First-principles data

orthorhombic Tl$_2$CrO$_4$ (thallium chromate) [Pnma] / HSE / calculated band gap 3.3 eV
rhombohedral ordered HgTe$_{0.8}$S$_{0.2}$ [R3m] / HSE / calculated band gap 0.0 eV
cubic ZnIr$_2$S$_4$ [Fd-3m] / HSE / calculated band gap 2.1 eV
zinc-blende Sn$_{0.5}$Ge$_{0.5}$ / HSE / calculated band gap 0.0 eV
rhombohedral KOCN (potassium cyanate) [R3m] / HSE / calculated band gap 5.8 eV
orthorhombic At (astatine) [Cmcm], nonmagnetic calculation / r2SCAN+rVV10 / calculated band gap 0.9 eV
rhombohedral Th$_3$SiPON [R3m] / HSE / calculated band gap 0.0 eV
Sr3Ta2O8 [R-3m] / GW (G₀W₀@HSE06) / calculated band gap 6.4 eV